{"compound": "AuCu2Y3", "space_group": "P4/mmm", "method": "r2SCAN meta-GGA", "ρλ along the worst axis [×10⁻¹⁶ Ω m²]": 15.2}
{"compound": "NbAlO4", "space_group": "Cmmm", "method": "GGA-PBEsol", "lowest ω_opt(Γ) (< 0 if imaginary) [cm⁻¹]": -48.15, "average high-frequency dielectric constant": 5.166, "directionally averaged long-wavelength refractive index": 2.273}
{"compound": "Pd2Am", "space_group": "Fd-3m", "method": "r2SCAN meta-GGA", "remark": "One compound that might be among its lowest competing phases, Am10Pd21 (structure by analogy, space group C2/m, with 62 atoms in its primitive cell), went uncalculated, so the energy above the hull may be too low", "energy above hull (E_hull) [meV/atom]": 0.0}
{"compound": "NbPd3(001) deposited on Sr2Nb2O7(010)", "method": "r²SCAN+rVV10", "remark": "this method failed a lab check: work of separation", "work of separation W_sep [J/m^2]": 1.89}
{"compound": "LaSn2Bi", "space_group": "P4/mmm", "method": "r²SCAN+rVV10", "avg. Bader vol. (La) [Å3]": 23.2, "avg. Bader vol. (Sn) [Å3]": 29.5, "avg. Bader vol. (Bi) [Å3]": 31.9}
{"compound": "Ca3Hg2AsP3", "space_group": "Cm", "method": "BEEF-vdW", "mean atomic volume [Å³/atom]": 23.7}
{"compound": "InGaAsP", "space_group": "R3m", "system": "at 600 K", "method": "r²SCAN+rVV10", "upper cut-off frequency enclosing 50% of the integrated spectral thermal conductivity κ(ω) [cm⁻¹]": 44, "upper cut-off frequency enclosing 90% of the integrated spectral thermal conductivity κ(ω) [cm⁻¹]": 102}
{"compound": "Co3NiS4", "space_group": "I-42m", "method": "r²SCAN+rVV10", "remark": "the magnetic order is undecided", "highest magnetic moment on any atom [Bohr magnetons]": 2.04, "J_s [T]": 0.09, "absolute spin polarisation at the Fermi level [%]": 100, "E(lowest non-FM order) − E(FM) [meV per magnetic atom]": -69}
{"compound": "RhCoSr2", "space_group": "R3m", "system": "double counting: fixed, bands: pbesol, kelvin: 600", "method": "PBEsol+DMFT at 600 K with a fixed double counting", "DMFT magnetic-ion character of the band-edge states (lesser of the two edge values, 0 if there is no gap or a broad band defines it) [%]": 0.00}
{"compound": "Zn2CdRb2S4", "space_group": "C2/m", "method": "r²SCAN+SOC", "valence-band spin splitting Δ_v [meV]": 0.00, "spin-splitting coefficient α_VB [eV Å]": 0.00, "energy separation of the spin-split conduction bands [meV]": 0.00, "conduction band spin splitting parameter α_c [eV Å]": 0.00}
{"compound": "ZnPd9Fe2", "space_group": "P4/mmm", "method": "r2SCAN meta-GGA", "V_zz(Zn) [×10²¹ V/m²]": 0.39, "asymmetry parameter of the electric field gradient at Zn": 0.00, "unsigned quadrupole coupling constant (QCC) of Zn [MHz]": 1.14, "highest nuclear quadrupole resonance frequency of zinc [MHz]": 0.343}
{"compound": "RhPb2/Cd2SeTe(001) stack", "method": "r2SCAN meta-GGA", "interface energy E_int [J/m^2]": 0.31}